Computed values

Within Boltzmann equation in the hybrid HSE06, monoclinic MnCuO2 (temperature: 300) (remark: without scattering by spins) is found to have a HSE06-BTE ⟨κ_l⟩ at 300 K of 24.52 W/m-K, a lattice thermal conductivity along the least conductive direction at 300 K (BTE, HSE06) of 9.59 W/m-K and a ratio of κ_L along the most conductive direction to that along the least conductive at 300 K (Boltzmann transport, HSE06) of 3.39.

NiMn(BO3)2 (space group R-3) (temperature: 300) was studied in Boltzmann equation in the hybrid HSE06 (remark: without scattering by spins), where its HSE06-BTE ⟨κ_l⟩ at 300 K equals 22.05 W/m-K, its lattice thermal conductivity along the least conductive direction at 300 K (BTE, HSE06) equals 17.26 W/m-K and its ratio of κ_L along the most conductive direction to that along the least conductive at 300 K (Boltzmann transport, HSE06) equals 1.42.

Within Boltzmann equation in the hybrid HSE06, SnCs2As2 (space group Ibam) (temperature: 300) is found to have a HSE06-BTE ⟨κ_l⟩ at 300 K of 0.65 W/m-K, a lattice thermal conductivity along the least conductive direction at 300 K (BTE, HSE06) of 0.29 W/m-K, a ratio of κ_L along the most conductive direction to that along the least conductive at 300 K (Boltzmann transport, HSE06) of 4.37, a mean relative phonon linewidth at 300 K (BTE, HSE06) of 4.56 % and a relative weight of the Wigner coherence term in κ_lat at 300 K (BTE with the HSE06 hybrid functional) of 10.75 %.

Ag2CdSnSe3S (space group Pc) (temperature: 300) was studied in Boltzmann equation in the hybrid HSE06, where its HSE06-BTE ⟨κ_l⟩ at 300 K equals 1.01 W/m-K, its lattice thermal conductivity along the least conductive direction at 300 K (BTE, HSE06) equals 0.94 W/m-K, its ratio of κ_L along the most conductive direction to that along the least conductive at 300 K (Boltzmann transport, HSE06) equals 1.18, its mean relative phonon linewidth at 300 K (BTE, HSE06) equals 5.82 % and its relative weight of the Wigner coherence term in κ_lat at 300 K (BTE with the HSE06 hybrid functional) equals 10.48 %.